First-principles data

With r2SCAN+rVV10, we obtain for In22.6Si10.4Sn4.1O62.9 glass (remark: a learned potential made the glass) a S_vib(300 K) of 2.36 k_B per atom and a phonon zero-point energy of 74.7 meV/atom.
Calculations on Al26Ti11.7O62.3 glass with r2SCAN+rVV10 (remark: a learned potential made the glass) yield a S_vib(300 K) of 1.70 k_B per atom and a phonon zero-point energy of 86.0 meV/atom.
With r2SCAN, we obtain for non-crystalline iron-nickel-phosphorus (73 at.% Fe, 14 at.% Ni and 13 at.% P) (remark: a learned potential made the glass) a S_vib(300 K) of 3.50 k_B per atom and a phonon zero-point energy of 38.4 meV/atom.
Calculations on germanium-selenium glass (29 at.% Ge and 71 at.% Se) with r2SCAN+rVV10 (remark: a learned potential made the glass) yield a S_vib(300 K) of 4.81 k_B per atom and a phonon zero-point energy of 28.8 meV/atom.